[r2SCAN+rVV10] tantalum molybdenum sulfide Ta3MoS6 (P63/mcm): total spin moment = 0.00 μB/formula unit
[r2SCAN+rVV10] BaZnGe (P63/mmc): total spin moment = 0.00 μB/formula unit
[DFT-r2SCAN] Y2CBr (I41/amd): total spin moment = 0.00 μB/formula unit
[optB86b-vdW] LiAuI4 (P21/c): total spin moment = 0.00 μB/formula unit
[r2SCAN+rVV10] TlNbO2F2 (Cc): total spin moment = 0.00 μB/formula unit
[DFT-PBE] Co-Ag compound CoAg (R-3m) (remark: another spin order may be lower): total spin moment = 1.74 μB/formula unit
[DFT-r2SCAN] perovskite RbUO3: total spin moment = 0.00 μB/formula unit
[r2SCAN+U] strontium zinc manganese fluoride SrZnMnF6 (P312): total spin moment = 5.00 μB/formula unit